First-principles data

At the DFT-r2SCAN level, Al4CuMn3 (I4/mmm, no. 139) (remark: the magnetic order is undecided) shows a total spin moment of 0.00 μB per formula unit.

According to vdW-DF2, marcasite-type FeSe2 has a total spin moment of 0.00 μB per formula unit.

According to r²SCAN+U, FeCuLaSrO5 (P4mm, no. 99) has a total spin moment of 0.00 μB per formula unit.

At the DFT-r2SCAN level, Ga2MgO2 (C2/m, no. 12) shows a total spin moment of 0.00 μB per formula unit.